Compound  Symmetry  Method  Remark  Result
lanthanum cobalt silicide (LaCoSi)  No. 129  DFT-r2SCAN  -  cell volume 121.3 Å³; number of atoms in the cell 6
SrBr2O4  Fddd  DFT-r2SCAN  -  unit cell volume (56 atoms) 934.6 Å³
HfRhAu2  Cmcm  DFT-r2SCAN  -  cell volume (16 atoms) 269.4 Å³
BiSbTe3  No. 160  DFT-r2SCAN  -  unit-cell volume (hexagonal axes, Z = 3) 499.0 Å³
Ag2TeO4  No. 12  DFT-r2SCAN  -  unit cell volume (14 atoms) 188.9 Å³
SrMnZn3  Pm-3m  DFT-r2SCAN  not the ground state  unit cell volume 113.9 Å³; number of formula units Z 1
ZnYSn2  P4/mmm  r2SCAN+SOC  -  cell volume 92.82 Å³; number of atoms in the cell 4; volume per atom 23.20 Å³
β-Ag2Te  P21/c  DFT-r2SCAN  -  conventional cell volume (Z = 4) 276.7 Å³; volume per atom 23.06 Å³